DFT results

NaMgFeF₆ (P3̄1c, No. 163) by r2SCAN+U → cell volume (Z = 2) 206.8 Å³
LiCuCO3 (Cmcm) by r2SCAN+rVV10 → cell volume 258.0 Å³, number of atoms in the cell 24, volume per atom 10.75 Å³
Ba₂SrCa (Immm, No. 71) by DFT-r2SCAN → cell volume 461.6 Å³, number of atoms in the cell 8
alpha-PbO2-type SnO2 (Pbcn) by MACE-MPA-0 (machine-learned potential) → cell volume 147.4 Å³, number of atoms in the cell 12, volume per atom 12.29 Å³
Nb2HfC3 (Immm) by SOGGA → cell volume 135.4 Å³, number of atoms in the cell 12
B₃N₂P (I4̄m2, No. 119) by PET-MAD-S 1.6 (machine-learned potential) → cell volume (12 atoms) 91.01 Å³
SrPu(PO₄)₂ (C2/m, No. 12) by r2SCAN+U → cell volume 341.5 Å³, number of atoms in the cell 24, volume per atom 14.23 Å³
corundum (Al₂O₃) by DFT-r2SCAN → cell volume (hexagonal axes, Z = 6) 254.4 Å³